DFT results

LAK run on yttrium titanium oxide Y3TiO (space group Pm-3m, cubic) (remark: another spin order may be lower) finished: magnetic moment = 3.32 μB/formula unit
r²SCAN run on cubic SrVO3 finished: net magnetic moment = 1.0 μB/formula unit
r²SCAN run on IrRuCo2Ni4Al8 (space group Fmm2, orthorhombic) (remark: doubtful; another spin order may be lower) finished: magnetic moment = 2.54 μB per formula unit
PBEsol+SOC run on lithium chromium telluride LiCrTe2 (space group P-3m1, trigonal) (remark: other calculations of this phase find no net moment) finished: net magnetic moment = 3.02 μB per formula unit
r²SCAN+U+rVV10 run on barium manganese chloride BaMnCl4 (space group I41/amd, tetragonal) finished: magnetic moment = 0.00 μB/formula unit
r²SCAN+SOC run on intermetallic ScFe (space group Pm-3m, cubic) finished: magnetic moment = 1.52 μB per formula unit
r²SCAN+D4 run on tantalum hemicarbide (Ta2C) (space group R-3m, rhombohedral) finished: total magnetic moment = 0.00 μB/formula unit
r²SCAN run on indium ruthenium oxide In6RuO12 (space group R-3, rhombohedral) (remark: the magnetic order is undecided) finished: total spin moment per formula unit = 2.00 μB
r²SCAN run on intermetallic Sc4Rh3Ir (space group P4/mmm, tetragonal) finished: magnetic moment = 0.00 μB/formula unit
GGA-PBEsol run on rhenium manganese aluminum silicide ReMnAl2Si2 (space group P-4m2, tetragonal) (remark: not the ground state) finished: magnetic moment = 2.52 μB/formula unit
r²SCAN+rVV10 run on GdCuMg7Hg23Te32 (space group Cm) (remark: the magnetic order is undecided) finished: magnetic moment = 7.00 μB/formula unit
GGA-PBE run on intermetallic La3Y3ScPd3 (space group P63mc, hexagonal) finished: total magnetic moment = 0.72 μB per formula unit
r²SCAN run on rubidium neptunium oxide Rb2Np2O7 (space group Imma, orthorhombic) finished: magnetic moment = 0.00 μB/formula unit
r²SCAN run on intermetallic MnRhNiGa (space group F-43m, cubic) finished: magnetic moment = 4.99 μB per formula unit
r²SCAN run on thorium germanide ThGe (space group Fm-3m, cubic) finished: total magnetic moment = 0.00 μB/formula unit
GGA-PBEsol run on nickel manganese sulfide NiMn2S4 (space group C2/m, monoclinic) (remark: not the ground state) finished: net moment = 1.95 μB/formula unit
r²SCAN run on potassium lithium copper fluoride K2LiCuF6 (space group Fm-3m, cubic) finished: total magnetization per formula unit = 0.00 μB
r²SCAN run on CaCu2Si (space group P63/mmc) finished: net moment = 0.00 μB/formula unit
r²SCAN+U run on cerium iron indium chloride CeFeInCl6 (space group P42nm, tetragonal) (remark: the magnetic order is undecided) finished: magnetic moment = 5.00 μB per formula unit
DFT-LDA run on magnesium manganese chromium selenide MgMnCr4Se8 (space group F-43m, cubic) finished: net magnetic moment = 16.96 μB per formula unit
r²SCAN run on barium strontium germanide BaSrGe6 (space group P-6m2, hexagonal) finished: net magnetic moment = 0.00 μB per formula unit
r²SCAN run on intermetallic Ca2SmNi2 (space group C2/m, monoclinic) (remark: 4f moments left out) finished: total magnetic moment = 0.00 μB per formula unit
GGA-PBE run on intermetallic LaAl (space group Cmcm, orthorhombic) finished: total magnetic moment = 0.00 μB per formula unit
r²SCAN+rVV10 run on LiIn2GeAs (space group R3m) finished: magnetic moment = 0.00 μB/formula unit